First-principles data

crystal	symmetry	functional	remark	result
TaMo	Pm-3m	MACE-MPA-0 (machine-learned potential)	-	unit-cell volume (2 atoms) 33.77 Å³; volume per atom 16.88 Å³
C1 Si2 Sn5	P3m1, no. 156	SevenNet-0 (machine-learned potential)	doubtful: it relaxed to a cell whose proportions differ from the given one's by over 8%	volume of the unit cell 205.4 Å³; number of atoms in the cell 8
Cu2 Hf4 La1 N8 Y1	Amm2, no. 38	GGA-PBEsol	-	conventional cell volume 387.1 Å³; number of formula units Z 2
MgSn2GeO4	Pm	r²SCAN+rVV10	-	volume of the unit cell (8 atoms) 129.6 Å³; volume per atom 16.20 Å³
P1 Re2	Pnma, no. 62	rVV10	-	unit cell volume 170.9 Å³; number of formula units Z 4; volume per atom 14.24 Å³
Al1 Fe1 O6 Sc2	P-6m2, no. 187	HSE	-	volume of the conventional unit cell (Z = 1) 107.7 Å³
Al2 Co1 Cu1	P4/mmm, no. 123	WC	-	conventional cell volume (4 atoms) 48.43 Å³
Bi1 Cu1 La2 S5	Ima2, no. 46	r²SCAN+D4	-	unit cell volume (36 atoms) 779.5 Å³; volume per atom 21.65 Å³
Ca1 S4 Ti2	P-1, no. 2	r²SCAN	-	cell volume 284.5 Å³; number of atoms in the cell 14
BaZn2S3	Pmn21	r²SCAN	-	unit cell volume (Z = 2) 291.5 Å³
Al3 Cu1 S4 Te1	P1, no. 1	r²SCAN	-	volume of the conventional unit cell (9 atoms) 197.9 Å³; volume per atom 21.99 Å³
CoNiInSb	Pmma	HSE	doubtful	unit cell volume 140.8 Å³; number of formula units Z 2; volume per atom 17.60 Å³